Computed values

Task: estimate the r2SCAN result for hexagonal AgAu (P-6m2).
Answer: cell volume (2 atoms) 34.80 Å³

Task: estimate the r²SCAN+D4 result for triclinic Si2H5Cl2 (P1).
Answer: volume of the unit cell 323.1 Å³ and number of atoms in the cell 18

Task: estimate the PBEsol result for monoclinic Sn3C2Si7 (Cm).
Answer: volume of the unit cell 436.6 Å³ and number of formula units Z 2

Task: estimate the PET-OMat-S (machine-learned potential) result for orthorhombic Ag7Ni2 (Fmmm).
Answer: conventional cell volume 582.2 Å³ and number of formula units Z 4

Q: What does r2SCAN give for triclinic BeGeSi29N40 (P1)?
A: The cell volume V is 731.3 Å³, the number of atoms in the cell is 71 and the volume per atom is 10.30 Å³.

Task: estimate the PBE result for trigonal Ru2Pt (P-3m1).
Answer: unit cell volume 43.28 Å³ and number of atoms in the cell 3

Q: What does r2SCAN give for tetragonal Au4CuBi4 (I-42m)?
A: The unit cell volume is 436.0 Å³, the number of formula units Z is 2 and the volume per atom is 24.22 Å³.

Q: What does r2SCAN give for orthorhombic LiAm2O3 (Immm)?
A: The volume of the conventional unit cell (Z = 2) is 160.7 Å³ and the volume per atom is 13.39 Å³.

Task: estimate the HSE06 result for orthorhombic YNiCu (Pmma).
Answer: cell volume (6 atoms) 107.4 Å³ and volume per atom 17.89 Å³

Q: What does r2SCAN give for hexagonal ReRu3 (P63/mmc)?
A: The unit cell volume is 110.0 Å³ and the number of formula units Z is 2.

Q: What does r²SCAN+rVV10 give for rock salt RbF (Fm-3m)?
A: The unit cell volume (Z = 4) is 174.5 Å³.

Q: What does PBE give for tetragonal Ca2TiRuO6 (P4/mmm)?
A: The conventional cell volume (Z = 1) is 118.0 Å³.